DFT results

Compound & Space group & Theory & Resistivity times mean free path along worst axis [×10⁻¹⁶ Ω m²] & Spin polarisation of current [%] \\
\hline
Rh3Pd2Pt4 & C2/m & r²SCAN & 8.23 & -4 \\